Computed values

Compound, Space group, Case, Functional, Remark, Calculated electronic band gap [eV]
InBiTeSe, P3m1, superlattice with a 3 + 3 repeat, HSEsol, doubtful: the gap is so narrow that the bands may be crossed or inverted, 0.04
Ba2SrIn, I-4, -, DFT (r2SCAN), -, 0.00
CuGa4AlTe8, P-42m, -, rVV10, -, 0.22
CaGa2Te4, I-4, -, hybrid DFT (HSE06), -, 2.34